Simulation summary

DFT-r2SCAN run on CuPdO₂ [Pmna, #53] finished: C_v(50 K) = 12.4 J/(mol K), C_v(100 K) = 32.4 J/(mol K), C_v(200 K) = 60.8 J/(mol K), C_v(298 K) = 76.8 J/(mol K), C_v(600 K) = 92.8 J/(mol K), C_v(1000 K) = 97.2 J/(mol K)
DFT-r2SCAN run on Nb₃Ir [Pm3̄n, #223] finished: vibrational entropy S_vib at T = 50 K = 10.0 J/(mol K), vibrational entropy S_vib at T = 100 K = 40.8 J/(mol K), vibrational entropy S_vib at T = 200 K = 94.4 J/(mol K), vibrational entropy S_vib at T = 298 K = 131.2 J/(mol K), vibrational entropy S_vib at T = 600 K = 198.8 J/(mol K), vibrational entropy S_vib at T = 1000 K = 249.2 J/(mol K)
DFT-r2SCAN run on MgCo₆Zn₆ [Immm, #71] finished: energy above the ground-state hull = 48 meV atom⁻¹, cohesive energy of the solid = 3.02 eV/atom, density of states at the Fermi energy = 0.39 per eV per atom, bare electronic specific heat coefficient γ = 12.0 mJ/(mol K²), ρ_calc = 7.47 g/cm³
DFT-r2SCAN run on Na₄CdTl₃ [P4̄m2, #115] finished: energy above the ground-state hull = 0.0 meV atom⁻¹, cohesive energy of the solid = 1.62 eV/atom, density of states at the Fermi energy = 0.24 per eV per atom, bare electronic specific heat coefficient γ = 4.56 mJ/(mol K²), ρ_calc = 6.66 g/cm³, formation energy E_f calculated with spin–orbit coupling (SOC) = -0.201 eV/atom
DFT-r2SCAN run on Sc₂MgCu [P4/mmm, #123] finished: energy above the ground-state hull = 7 meV atom⁻¹, cohesive energy of the solid = 3.57 eV/atom, density of states at the Fermi energy = 0.60 per eV per atom, bare electronic specific heat coefficient γ = 5.68 mJ/(mol K²), ρ_calc = 3.63 g/cm³
DFT-r2SCAN run on Sr₃Ga₂Al [P2₁/c, #14] finished: energy above the ground-state hull = 67 meV atom⁻¹, cohesive energy of the solid = 2.80 eV/atom, density of states at the Fermi energy = 0.50 per eV per atom, bare electronic specific heat coefficient γ = 7.08 mJ/(mol K²), ρ_calc = 3.91 g/cm³
r²SCAN+U run on ilmenite NiTiO₃ [R3̄, #148] finished: vibrational entropy S_vib at T = 50 K = 2.5 J/(mol K), vibrational entropy S_vib at T = 100 K = 14.0 J/(mol K), vibrational entropy S_vib at T = 200 K = 49.0 J/(mol K), vibrational entropy S_vib at T = 298 K = 82.0 J/(mol K), vibrational entropy S_vib at T = 600 K = 156.5 J/(mol K), vibrational entropy S_vib at T = 1000 K = 217.0 J/(mol K); vs experimental value: standard entropy 85.8 J/(mol K) (298 K)
DFT-r2SCAN run on Sr₂CuO₂F₂ [I4/mmm, #139] finished: vibrational entropy S_vib at T = 50 K = 9.8 J/(mol K), vibrational entropy S_vib at T = 100 K = 43.4 J/(mol K), vibrational entropy S_vib at T = 200 K = 116.9 J/(mol K), vibrational entropy S_vib at T = 298 K = 175.0 J/(mol K), vibrational entropy S_vib at T = 600 K = 288.4 J/(mol K), vibrational entropy S_vib at T = 1000 K = 375.9 J/(mol K)